Simulation summary

tetragonal Mg₂Pt₅B (No. 107) by DFT (r2SCAN) => ħΩ_p 4.3 eV, root-mean-square Fermi velocity 0.55 ×10⁶ m/s, electronic density of states N(E_F) for both spin directions 0.36 per eV per atom, electron–phonon coupling constant λ 0.21, electron-phonon coupling parameter for transport 0.23, phonon energy ħω where cumulative λ_tr(ω) reaches λ_tr/2 10 meV
A15 Mo3Os (Pm-3n) by PBEsol + SOC => ħΩ_p 4.6 eV, root-mean-square Fermi velocity 0.36 ×10⁶ m/s, logarithmic average phonon frequency ω_log 14 meV, coupling-weighted RMS phonon energy 17 meV, Eliashberg function moment 2∫ω α²F(ω) dω 380 meV², energy below which phonons contribute 50% of the EPC constant λ 13 meV